Simulation summary

- RbLiZnTe2 [I-4m2, no. 119]: HSE06 calculated minimum direct energy gap 2.50 eV, calculated fundamental gap including spin–orbit effects 2.22 eV, calculated lowest direct bandgap including spin-orbit interaction 2.22 eV